DFT results

Compound & Space group & Method & Result \\
\hline
C6H8N4O2 & No. 14 & r2SCAN+rVV10 & C 2p orbital occupancy per atom 2.3; VBM-referenced center of mass of the occupied C 2p partial DOS -6.71 eV; H 1s orbital occupancy per atom 0.5; VBM-referenced center of mass of the occupied H 1s partial DOS -8.44 eV; O 2p orbital occupancy per atom 4.6; VBM-referenced center of mass of the occupied O 2p partial DOS -4.46 eV \\
Au8 Sr1 Zn4 & No. 139 & r2SCAN meta-GGA & Au 5d orbital occupancy per atom 9.8; centroid of the occupied Au 5d PDOS (E_F = 0) -4.70 eV; Zn 3d orbital occupancy per atom 10; centroid of the occupied Zn 3d PDOS (E_F = 0) -7.83 eV \\
Cd2 Cs2 F7 Tl1 & No. 139 & r2SCAN meta-GGA & Cd 4d orbital occupancy per atom 9.9; VBM-referenced center of mass of the occupied Cd 4d partial DOS -5.10 eV; F 2p orbital occupancy per atom 5.8; VBM-referenced center of mass of the occupied F 2p partial DOS -1.72 eV \\
Cu6 Ni5 Pd1 & No. 71 & r2SCAN meta-GGA & Ni 3d orbital occupancy per atom 8.9; centroid of the occupied Ni 3d PDOS (E_F = 0) -1.48 eV; Pd 4d orbital occupancy per atom 9.5; centroid of the occupied Pd 4d PDOS (E_F = 0) -3.23 eV; Cu 3d orbital occupancy per atom 9.7; centroid of the occupied Cu 3d PDOS (E_F = 0) -2.89 eV \\
Ag4 S1 Te2 & No. 12 & r2SCAN meta-GGA & Ag 4d orbital occupancy per atom 9.8; centroid of the occupied Ag 4d PDOS (E_F = 0) -4.44 eV; Te 5s orbital occupancy per atom 1.9; centroid of the occupied Te 5s PDOS (E_F = 0) -11.83 eV; Te 5p orbital occupancy per atom 4.4; centroid of the occupied Te 5p PDOS (E_F = 0) -3.39 eV \\
Ag6 Au2 Ga1 & No. 12 & r2SCAN meta-GGA & Ag 4d orbital occupancy per atom 9.9; centroid of the occupied Ag 4d PDOS (E_F = 0) -4.75 eV; Au 5d orbital occupancy per atom 9.7; centroid of the occupied Au 5d PDOS (E_F = 0) -4.69 eV; Ga 4s orbital occupancy per atom 1.4; centroid of the occupied Ga 4s PDOS (E_F = 0) -6.75 eV \\
Cl6 Cs2 Np1 Rb1 & No. 14 & r2SCAN+U & Cs 5p orbital occupancy per atom 6.0; VBM-referenced center of mass of the occupied Cs 5p partial DOS -8.16 eV; Rb 4p orbital occupancy per atom 6.0; VBM-referenced center of mass of the occupied Rb 4p partial DOS -10.57 eV; Np 6d orbital occupancy per atom 1.7; Np 5f orbital occupancy per atom 4.2 \\
SiBCNH3Cl5 & No. 11 & r2SCAN+rVV10 & Si 3p orbital occupancy per atom 1.2; VBM-referenced center of mass of the occupied Si 3p partial DOS -4.21 eV; B 2p orbital occupancy per atom 1.4; VBM-referenced center of mass of the occupied B 2p partial DOS -3.87 eV; C 2p orbital occupancy per atom 3.1; VBM-referenced center of mass of the occupied C 2p partial DOS -3.97 eV \\
Ge2 Ir1 Ni3 & No. 26 & r2SCAN meta-GGA & Ni 3d orbital occupancy per atom 8.9; centroid of the occupied Ni 3d PDOS (E_F = 0) -2.08 eV; Ir 5d orbital occupancy per atom 8.1; centroid of the occupied Ir 5d PDOS (E_F = 0) -3.43 eV; Ge 4s orbital occupancy per atom 1.4; centroid of the occupied Ge 4s PDOS (E_F = 0) -10.21 eV \\
Pd1 Pt4 Si3 Sr2 & No. 115 & r2SCAN meta-GGA & Pd 4d orbital occupancy per atom 9.4; centroid of the occupied Pd 4d PDOS (E_F = 0) -2.76 eV; Pt 5d orbital occupancy per atom 9.1; centroid of the occupied Pt 5d PDOS (E_F = 0) -3.87 eV; Si 3p orbital occupancy per atom 3.0; centroid of the occupied Si 3p PDOS (E_F = 0) -3.93 eV \\
Bi1 Mg6 Pd5 & No. 71 & r2SCAN meta-GGA & Pd 4d orbital occupancy per atom 9.7; centroid of the occupied Pd 4d PDOS (E_F = 0) -3.05 eV; Bi 6s orbital occupancy per atom 1.9; centroid of the occupied Bi 6s PDOS (E_F = 0) -11.45 eV; Bi 6p orbital occupancy per atom 4.3; centroid of the occupied Bi 6p PDOS (E_F = 0) -3.53 eV \\
C14H20Br3IN2 & No. 15 & r2SCAN+rVV10 & C 2p orbital occupancy per atom 2.8; VBM-referenced center of mass of the occupied C 2p partial DOS -5.05 eV; H 1s orbital occupancy per atom 0.6; VBM-referenced center of mass of the occupied H 1s partial DOS -5.45 eV; N 2p orbital occupancy per atom 3.5; VBM-referenced center of mass of the occupied N 2p partial DOS -7.08 eV \\